Computed values

compound & symmetry & system & theory & remark & result \\
\hline
monoclinic ZrO$_2$ & #14 & defect pair of a carbon dopant on an oxygen site and a fluorine interstitial (C$_\text{O}$–F$_\text{i}$) & DFT-HSE06 & C_O–F_i(-1) can rearrange into a lower defect; the host may rearrange around C_O–F_i(-1); C_O–F_i can rearrange into a lower defect & metastable E(2-/1-) - E$_{VBM}$ 4.60 eV; metastable E$_{CBM}$ - E(2-/1-) 0.61 eV \\
monoclinic HfO2 & P21/c & Ca on Hf's site next to a vacancy of O & PBE0 & - & metastable E(0/1+) - E$_{VBM}$ 0.93 eV \\